DFT results

NiHfS$_3$ (No. 161) was studied in r²SCAN+rVV10, where its cell volume V (hexagonal axes, 30 atoms) equals 558.9 Å³.
Within r2SCAN, Ag$_3$VO$_4$ (No. 121) is found to have a cell volume V (16 atoms) of 242.6 Å³ and a volume per atom of 15.16 Å³.
WC (No. 186) was studied in r2SCAN, where its unit cell volume (Z = 2) equals 50.11 Å³.
Within LAK, CaS$_3$ (No. 25) (remark: doubtful: the k-mesh, or the interpolation on it, may be too coarse) is found to have a volume of the unit cell (Z = 1) of 88.46 Å³ and a volume per atom of 22.11 Å³.
Within r2SCAN, K$_4$Ca$_4$Mn$_8$Sn$_3$Sb$_5$ (No. 99) is found to have a volume of the conventional unit cell of 652.6 Å³ and a number of atoms in the cell of 24.
Within PBEsol, ordered Hf$_{0.2}$Ti$_{0.8}$N (No. 166) is found to have a unit cell volume (hexagonal axes, 30 atoms) of 292.0 Å³.
Within WC, PbSn (No. 51) is found to have a unit cell volume of 154.6 Å³ and a number of formula units Z of 2.
Cs$_2$PuCl$_6$ (No. 164) was studied in r2SCAN, where its unit cell volume equals 298.2 Å³, its number of atoms in the cell equals 9 and its volume per atom equals 33.13 Å³.
LiGdAl$_2$ (No. 225) was studied in r2SCAN, where its cell volume (Z = 4) equals 326.6 Å³ and its volume per atom equals 20.41 Å³.
Within PBE, BaCdGe (P63/mmc) is found to have a conventional cell volume (6 atoms) of 187.4 Å³.
Within r2SCAN, Zn$_2$Si$_2$P$_3$As (No. 5) is found to have a cell volume V of 312.2 Å³ and a number of formula units Z of 2.
rock salt CuO was studied in PBE, where its conventional cell volume equals 77.10 Å³ and its number of atoms in the cell equals 8.